Simulation summary

Task: estimate the PBEsol+DMFT result for the Nb-Co-Al compound Nb₃Co₂Al₃ [#189].
Answer: γel 31.872 mJ/(mol K²)

Task: estimate the DFT (r2SCAN) result for Sc2ZrNi4Ge2Si2 [Immm].
Answer: formation energy relative to the convex hull 70 meV/atom, cohesive energy per atom 5.28 eV/atom, D(EF) 0.65 per eV per atom, bare Sommerfeld coefficient 16.9 mJ/(mol K²) and mass density 6.42 g/cm^3

Q: What does a learned potential, harmonic, at constant volume, on a structure that the potential relaxed and DFT didn't give for MgAl(HPO4)(PO4)·2H2O [P21]?
A: The MLIP harmonic CV(298 K) is 260 J/(mol K).

Q: What does r2SCAN+rVV10 give for a-Si₂₅Se₇₅ (remark: a learned potential made the glass)?
A: The vibrational entropy at 300 K is 4.47 k_B per atom and the zero-point energy is 36.1 meV/atom.